formula & symmetry & method & unit cell volume [Å³] & number of atoms in the cell & volume per atom [Å³] \\
\hline
CaNi3RhC & P6/mmm & r2SCAN+rVV10 & 149.5 & 12 & 12.46 \\